Simulation summary

Compound & Space group & Theory & Elastic constant (C45) [GPa] & Elastic constant (C46) [GPa] & Elastic constant (C56) [GPa] \\
\hline
V6Ga2Al & P-1 & r2SCAN meta-GGA & 16.6 & 23.2 & 5.6 \\